Task: estimate the r²SCAN+rVV10 result for the barium calcium zinc phosphide BaCaZnP2 [Cmc2_1, no. 36].
Answer: conventional cell volume (Z = 4) 528.2 Å³